First-principles data

Crystal	Symmetry	System	Theory	Remark	Result
ordered CdTe0.25Se0.75	Pmm2	mobile holes (h⁺)	r²SCAN + SOC	The undoped crystal's own electrons and holes change the coefficient by 10 μV/K or more up to 10¹⁸ per cm³ at 900 K, and the second set's often at heavier doping and lower temperature too. Those values hang on the gap, and on giving electrons and holes the same relaxation time. r2SCAN usually makes a gap too narrow. HSE06 gives these bands a gap of 1.16 eV	absolute Seebeck coefficient S(T = 300 K) at doping level N = 1e+18 cm⁻³ 452 μV K⁻¹; absolute Seebeck coefficient S(T = 300 K) at doping level N = 1e+19 cm⁻³ 266 μV K⁻¹; absolute Seebeck coefficient S(T = 300 K) at doping level N = 1e+20 cm⁻³ 121 μV K⁻¹; absolute Seebeck coefficient S(T = 300 K) at doping level N = 1e+21 cm⁻³ 28 μV K⁻¹
In2AuCuSe4	I-42m	n-type carriers	HSE06 + SOC	-	absolute Seebeck coefficient S(T = 300 K) at doping level N = 1e+18 cm⁻³ -121 μV K⁻¹; absolute Seebeck coefficient S(T = 300 K) at doping level N = 1e+19 cm⁻³ -44 μV K⁻¹
Ag2CdSiSe2S2	Fmm2	electrons	r²SCAN + SOC	-	absolute Seebeck coefficient S(T = 300 K) at doping level N = 1e+18 cm⁻³ -269 μV K⁻¹; absolute Seebeck coefficient S(T = 300 K) at doping level N = 1e+19 cm⁻³ -104 μV K⁻¹; absolute Seebeck coefficient S(T = 300 K) at doping level N = 1e+20 cm⁻³ -29 μV K⁻¹
La3ONS2	C2/m	n-type carriers	HSE06 + SOC	-	absolute Seebeck coefficient S(T = 300 K) at doping level N = 1e+18 cm⁻³ -527 μV K⁻¹; absolute Seebeck coefficient S(T = 300 K) at doping level N = 1e+19 cm⁻³ -331 μV K⁻¹; absolute Seebeck coefficient S(T = 300 K) at doping level N = 1e+20 cm⁻³ -154 μV K⁻¹; absolute Seebeck coefficient S(T = 300 K) at doping level N = 1e+21 cm⁻³ -41 μV K⁻¹
TiSnO4	Cmmm	electrons	r²SCAN + SOC	-	absolute Seebeck coefficient S(T = 300 K) at doping level N = 1e+18 cm⁻³ -455 μV K⁻¹; absolute Seebeck coefficient S(T = 300 K) at doping level N = 1e+19 cm⁻³ -262 μV K⁻¹; absolute Seebeck coefficient S(T = 300 K) at doping level N = 1e+20 cm⁻³ -100 μV K⁻¹; absolute Seebeck coefficient S(T = 300 K) at doping level N = 1e+21 cm⁻³ -29 μV K⁻¹
Bi2ZnF8	C2/m	holes	r²SCAN + SOC	-	absolute Seebeck coefficient S(T = 300 K) at doping level N = 1e+18 cm⁻³ 634 μV K⁻¹; absolute Seebeck coefficient S(T = 300 K) at doping level N = 1e+19 cm⁻³ 436 μV K⁻¹; absolute Seebeck coefficient S(T = 300 K) at doping level N = 1e+20 cm⁻³ 244 μV K⁻¹; absolute Seebeck coefficient S(T = 300 K) at doping level N = 1e+21 cm⁻³ 87 μV K⁻¹
Mg3Se2S	Cc	mobile holes (h⁺)	r²SCAN + SOC	-	absolute Seebeck coefficient S(T = 300 K) at doping level N = 1e+18 cm⁻³ 627 μV K⁻¹; absolute Seebeck coefficient S(T = 300 K) at doping level N = 1e+19 cm⁻³ 431 μV K⁻¹; absolute Seebeck coefficient S(T = 300 K) at doping level N = 1e+20 cm⁻³ 247 μV K⁻¹; absolute Seebeck coefficient S(T = 300 K) at doping level N = 1e+21 cm⁻³ 99 μV K⁻¹
WN2	Fd-3m	electrons	HSE06 + SOC	-	absolute Seebeck coefficient S(T = 300 K) at doping level N = 1e+18 cm⁻³ -364 μV K⁻¹; absolute Seebeck coefficient S(T = 300 K) at doping level N = 1e+19 cm⁻³ -179 μV K⁻¹; absolute Seebeck coefficient S(T = 300 K) at doping level N = 1e+20 cm⁻³ -55 μV K⁻¹
PdCdF6	R-3	n-type carriers	HSE06 + SOC	-	absolute Seebeck coefficient S(T = 300 K) at doping level N = 1e+18 cm⁻³ -735 μV K⁻¹; absolute Seebeck coefficient S(T = 300 K) at doping level N = 1e+19 cm⁻³ -537 μV K⁻¹; absolute Seebeck coefficient S(T = 300 K) at doping level N = 1e+20 cm⁻³ -339 μV K⁻¹; absolute Seebeck coefficient S(T = 300 K) at doping level N = 1e+21 cm⁻³ -152 μV K⁻¹
ZrTlF5	P21/c	n-type carriers	HSE06 + SOC	-	absolute Seebeck coefficient S(T = 300 K) at doping level N = 1e+18 cm⁻³ -587 μV K⁻¹; absolute Seebeck coefficient S(T = 300 K) at doping level N = 1e+19 cm⁻³ -390 μV K⁻¹; absolute Seebeck coefficient S(T = 300 K) at doping level N = 1e+20 cm⁻³ -204 μV K⁻¹; absolute Seebeck coefficient S(T = 300 K) at doping level N = 1e+21 cm⁻³ -70 μV K⁻¹
ordered AuTe0.5S0.5	Cm	mobile holes (h⁺)	r²SCAN + SOC	The undoped crystal's own electrons and holes change the coefficient by 10 μV/K or more up to 10²⁰ per cm³ at 300 K, up to 10²¹ at 600 K and up to 10²¹ at 900 K, and the second set's often at heavier doping and lower temperature too. Those values, of which some even have their sign reversed, hang on the overlap, and on giving electrons and holes the same relaxation time. r2SCAN can close a real gap. HSE06 gives these bands no gap	absolute Seebeck coefficient S(T = 300 K) at doping level N = 1e+18 cm⁻³ -5 μV K⁻¹; absolute Seebeck coefficient S(T = 300 K) at doping level N = 1e+19 cm⁻³ -4 μV K⁻¹; absolute Seebeck coefficient S(T = 300 K) at doping level N = 1e+20 cm⁻³ 7 μV K⁻¹; absolute Seebeck coefficient S(T = 300 K) at doping level N = 1e+21 cm⁻³ 34 μV K⁻¹
Ta3LaO9	C2/m	mobile holes (h⁺)	HSE06 + SOC	-	absolute Seebeck coefficient S(T = 300 K) at doping level N = 1e+18 cm⁻³ 704 μV K⁻¹; absolute Seebeck coefficient S(T = 300 K) at doping level N = 1e+19 cm⁻³ 506 μV K⁻¹; absolute Seebeck coefficient S(T = 300 K) at doping level N = 1e+20 cm⁻³ 309 μV K⁻¹; absolute Seebeck coefficient S(T = 300 K) at doping level N = 1e+21 cm⁻³ 117 μV K⁻¹
ordered Mg0.75Cd0.25O	Pmn21	n-type carriers	HSE06 + SOC	-	absolute Seebeck coefficient S(T = 300 K) at doping level N = 1e+18 cm⁻³ -358 μV K⁻¹; absolute Seebeck coefficient S(T = 300 K) at doping level N = 1e+19 cm⁻³ -172 μV K⁻¹; absolute Seebeck coefficient S(T = 300 K) at doping level N = 1e+20 cm⁻³ -50 μV K⁻¹
SrH4P2O6	P-1	mobile holes (h⁺)	r²SCAN + SOC	The holes are so heavy that they may hop rather than move in bands, which the calculation assumes	absolute Seebeck coefficient S(T = 300 K) at doping level N = 1e+18 cm⁻³ 770 μV K⁻¹; absolute Seebeck coefficient S(T = 300 K) at doping level N = 1e+19 cm⁻³ 572 μV K⁻¹; absolute Seebeck coefficient S(T = 300 K) at doping level N = 1e+20 cm⁻³ 374 μV K⁻¹; absolute Seebeck coefficient S(T = 300 K) at doping level N = 1e+21 cm⁻³ 178 μV K⁻¹
Sr2LaSbO6	P21/c	holes	HSE06 + SOC	-	absolute Seebeck coefficient S(T = 300 K) at doping level N = 1e+18 cm⁻³ 710 μV K⁻¹; absolute Seebeck coefficient S(T = 300 K) at doping level N = 1e+19 cm⁻³ 512 μV K⁻¹; absolute Seebeck coefficient S(T = 300 K) at doping level N = 1e+20 cm⁻³ 316 μV K⁻¹; absolute Seebeck coefficient S(T = 300 K) at doping level N = 1e+21 cm⁻³ 132 μV K⁻¹
ZnCaAs	C2/m	mobile holes (h⁺)	r²SCAN + SOC	The undoped crystal's own electrons and holes change the coefficient by 10 μV/K or more up to 10¹⁸ per cm³ at 600 K and up to 10¹⁹ at 900 K, and the second set's often at heavier doping and lower temperature too. Those values hang on the gap, and on giving electrons and holes the same relaxation time. r2SCAN usually makes a gap too narrow. HSE06 gives these bands a gap of 0.77 eV	absolute Seebeck coefficient S(T = 300 K) at doping level N = 1e+18 cm⁻³ 484 μV K⁻¹; absolute Seebeck coefficient S(T = 300 K) at doping level N = 1e+19 cm⁻³ 287 μV K⁻¹; absolute Seebeck coefficient S(T = 300 K) at doping level N = 1e+20 cm⁻³ 108 μV K⁻¹; absolute Seebeck coefficient S(T = 300 K) at doping level N = 1e+21 cm⁻³ 33 μV K⁻¹
Al14Ca11O32	C2	n-type carriers	HSE06 + SOC	-	absolute Seebeck coefficient S(T = 300 K) at doping level N = 1e+18 cm⁻³ -414 μV K⁻¹; absolute Seebeck coefficient S(T = 300 K) at doping level N = 1e+19 cm⁻³ -222 μV K⁻¹; absolute Seebeck coefficient S(T = 300 K) at doping level N = 1e+20 cm⁻³ -72 μV K⁻¹
anti-Ruddlesden-Popper Bi2Ba4O	-	n-type carriers	r²SCAN + SOC	The undoped crystal's own electrons and holes change the coefficient by 10 μV/K or more up to 10¹⁸ per cm³ at 600 K and up to 10¹⁹ at 900 K, and the second set's often at heavier doping and lower temperature too. Those values hang on the gap, and on giving electrons and holes the same relaxation time. r2SCAN usually makes a gap too narrow. HSE06 gives these bands a gap of 0.48 eV	absolute Seebeck coefficient S(T = 300 K) at doping level N = 1e+18 cm⁻³ -306 μV K⁻¹; absolute Seebeck coefficient S(T = 300 K) at doping level N = 1e+19 cm⁻³ -134 μV K⁻¹; absolute Seebeck coefficient S(T = 300 K) at doping level N = 1e+20 cm⁻³ -42 μV K⁻¹
Sn2Ru3Ta2	R3m	mobile holes (h⁺)	HSE06 + SOC	-	absolute Seebeck coefficient S(T = 300 K) at doping level N = 1e+18 cm⁻³ 467 μV K⁻¹; absolute Seebeck coefficient S(T = 300 K) at doping level N = 1e+19 cm⁻³ 280 μV K⁻¹; absolute Seebeck coefficient S(T = 300 K) at doping level N = 1e+20 cm⁻³ 157 μV K⁻¹; absolute Seebeck coefficient S(T = 300 K) at doping level N = 1e+21 cm⁻³ 47 μV K⁻¹
trisodium antimonate	P2/c	n-type carriers	r²SCAN + SOC	-	absolute Seebeck coefficient S(T = 300 K) at doping level N = 1e+18 cm⁻³ -378 μV K⁻¹; absolute Seebeck coefficient S(T = 300 K) at doping level N = 1e+19 cm⁻³ -190 μV K⁻¹; absolute Seebeck coefficient S(T = 300 K) at doping level N = 1e+20 cm⁻³ -57 μV K⁻¹
GaCu2BS4	I-4	mobile holes (h⁺)	HSE06 + SOC	-	absolute Seebeck coefficient S(T = 300 K) at doping level N = 1e+18 cm⁻³ 597 μV K⁻¹; absolute Seebeck coefficient S(T = 300 K) at doping level N = 1e+19 cm⁻³ 401 μV K⁻¹; absolute Seebeck coefficient S(T = 300 K) at doping level N = 1e+20 cm⁻³ 222 μV K⁻¹; absolute Seebeck coefficient S(T = 300 K) at doping level N = 1e+21 cm⁻³ 98 μV K⁻¹
praseodymium oxysulphide	P-3m1	n-type carriers	r²SCAN + SOC	-	absolute Seebeck coefficient S(T = 300 K) at doping level N = 1e+18 cm⁻³ -500 μV K⁻¹; absolute Seebeck coefficient S(T = 300 K) at doping level N = 1e+19 cm⁻³ -304 μV K⁻¹; absolute Seebeck coefficient S(T = 300 K) at doping level N = 1e+20 cm⁻³ -129 μV K⁻¹; absolute Seebeck coefficient S(T = 300 K) at doping level N = 1e+21 cm⁻³ -33 μV K⁻¹
Pt4ZrHf2Sb4	I-42m	mobile holes (h⁺)	r²SCAN + SOC	The undoped crystal's own electrons and holes change the coefficient by 10 μV/K or more up to 10¹⁸ per cm³ at 900 K, and the second set's often at heavier doping and lower temperature too. Those values hang on the gap, and on giving electrons and holes the same relaxation time. HSE06 gives these bands a gap of 1.33 eV	absolute Seebeck coefficient S(T = 300 K) at doping level N = 1e+18 cm⁻³ 510 μV K⁻¹; absolute Seebeck coefficient S(T = 300 K) at doping level N = 1e+19 cm⁻³ 318 μV K⁻¹; absolute Seebeck coefficient S(T = 300 K) at doping level N = 1e+20 cm⁻³ 160 μV K⁻¹; absolute Seebeck coefficient S(T = 300 K) at doping level N = 1e+21 cm⁻³ 58 μV K⁻¹
AgCuIn2S4	I-42m	holes	HSE06 + SOC	-	absolute Seebeck coefficient S(T = 300 K) at doping level N = 1e+18 cm⁻³ 552 μV K⁻¹; absolute Seebeck coefficient S(T = 300 K) at doping level N = 1e+19 cm⁻³ 357 μV K⁻¹; absolute Seebeck coefficient S(T = 300 K) at doping level N = 1e+20 cm⁻³ 178 μV K⁻¹; absolute Seebeck coefficient S(T = 300 K) at doping level N = 1e+21 cm⁻³ 69 μV K⁻¹